DFT results

Compound; Space group; Method; Result
MgAs2; I4122; PBEsol+D3; "cell volume 275.9 Å³; number of atoms in the cell 12; volume per atom 22.99 Å³"
Sr2AlInSn2; P63mc; PET-MAD-S 1.6 (machine-learned potential); "volume of the unit cell 363.5 Å³; number of atoms in the cell 12"
ZnAlAsSe; R3m; SevenNet-0+D3(BJ) (machine-learned potential); "unit cell volume (hexagonal axes, 12 atoms) 271.7 Å³; volume per atom 22.64 Å³"
Zr₃CoBi intermetallic; P2₁/m; DFT (PBEsol); "unit cell volume 206.0 Å³; number of atoms in the cell 10"
TaSi₇C₈; R3m; PET-MAD-S 1.6 (machine-learned potential); "cell volume V (hexagonal axes) 518.7 Å³; number of formula units Z 3"
Ni₃Ir₂Zn₄GeSb; P3m1; r2SCAN meta-GGA; volume of the unit cell (11 atoms) 155.1 Å³
Ir₈AgAu intermetallic; P2/m; HSE03; unit cell volume (Z = 1) 146.0 Å³
Zn₂SSe; P-4m2; r2SCAN+D3(BJ); "unit cell volume 83.05 Å³; number of atoms in the cell 4; volume per atom 20.76 Å³"
Sr2MoO5; Pna21; r2SCAN meta-GGA; conventional cell volume (64 atoms) 883.2 Å³
Y2MoWAs6; Pm; r2SCAN meta-GGA; "cell volume 300.9 Å³; number of formula units Z 1"
platinum germanide (Pt₂Ge); I4/mmm; r2SCAN meta-GGA; "unit cell volume 99.72 Å³; number of atoms in the cell 6; volume per atom 16.62 Å³"
iron nickel phosphide (FeNiP); P-62m; SevenNet-0 (machine-learned potential); cell volume V (9 atoms) 98.25 Å³
Ta₆CN₅; P-6m2; optB88-vdW; "unit cell volume 132.7 Å³; number of atoms in the cell 12; volume per atom 11.06 Å³"
NbNi2B2; C2/m; DFT (PBE); "conventional cell volume (10 atoms) 101.0 Å³; volume per atom 10.10 Å³"
YNbMo₄ intermetallic; F-43m; PET-OMat-S (machine-learned potential); cell volume (Z = 4) 444.0 Å³
AgCuHgGeSe₄; Ama2; PET-OMat-S (machine-learned potential); unit cell volume (32 atoms) 832.6 Å³
PbSb2O6-type CaSb₂O₆; -; r2SCAN meta-GGA; "unit cell volume 120.7 Å³; number of formula units Z 1"
BiTeF; P63mc; optPBE-vdW; unit-cell volume (Z = 2) 169.5 Å³
(H₃O)Cl·H₂O; P2₁/c; r2SCAN+rVV10; "unit-cell volume 302.7 Å³; number of atoms in the cell 32"
K2Ti2MnO7; P21212; PBE+U; "unit cell volume 422.6 Å³; number of formula units Z 2"
Sn₃GeO₈; Pmmm; DFT (PBEsol); "conventional cell volume 138.6 Å³; number of formula units Z 1"
magnesium beryllium selenide (MgBe₂Se₃); Cmc2₁; r2SCAN meta-GGA; "cell volume V 476.9 Å³; number of formula units Z 4"
gallium sulfide (GaS); Fmm2; r2SCAN+D3(BJ); "unit-cell volume 348.6 Å³; number of formula units Z 8; volume per atom 21.79 Å³"
nickel germanide (NiGe); P4/nmm; DFT (PBEsol); "unit cell volume 51.12 Å³; number of atoms in the cell 4"
YHfPt₆ intermetallic; P4/mmm; DFT (PBEsol); "unit cell volume 130.2 Å³; number of formula units Z 1; volume per atom 16.28 Å³"
Ge₁₃Si₃; R3m; r2SCAN meta-GGA; "unit cell volume (hexagonal axes) 1068 Å³; number of formula units Z 3"
scandium niobium cobalt antimonide (ScNbCo₂Sb₂); R3m; PET-OMat-S (machine-learned potential); volume of the conventional unit cell (hexagonal axes, Z = 3) 327.0 Å³
Ag₄Sn intermetallic; R-3m; PET-OMat-S (machine-learned potential); unit cell volume (hexagonal axes, Z = 3) 294.2 Å³
MgGa2O4; Cmce; DFT (PBEsol); "conventional cell volume 304.8 Å³; number of atoms in the cell 28"
TiAlSe; P4/nmm; HSE06 hybrid DFT; cell volume (Z = 2) 103.4 Å³
Pb₃S₂Te; I4/mmm; PET-OMat-S (machine-learned potential); unit cell volume (12 atoms) 361.0 Å³
lithium zinc phosphide (Li₁₀ZnP₄); P-43m; r2SCAN meta-GGA; "unit cell volume 204.5 Å³; number of atoms in the cell 15"